Calculated properties

crystal & symmetry & functional & result \\
\hline
ScRuAl & I4mm & r²SCAN & total spin moment 0.00 μB/formula unit \\
D03 Fe$_3$Al & - & r²SCAN & total magnetic moment per formula unit 7.4 μB \\
Y$_2$IrGe$_2$ & No. 12 & r²SCAN & M$_{tot}$ per f.u. 0.00 μ_B \\
RaMnO3 & P63/mmc & r2SCAN+U & total spin moment per formula unit 0.00 μB \\
KLiV$_4$O$_8$ & No. 12 & r2SCAN+U & magnetic moment per formula unit 6.00 μB \\
BC$_2$N & No. 17 & r2SCAN+D4 & total spin moment per formula unit 0.00 μB \\
Zr$_2$TiW$_3$ & No. 63 & GGA-PBE & total spin moment per formula unit 0.00 μB \\
Zr$_2$Fe$_3$Si$_4$ & No. 64 & r²SCAN & total spin moment 0.00 μB/formula unit \\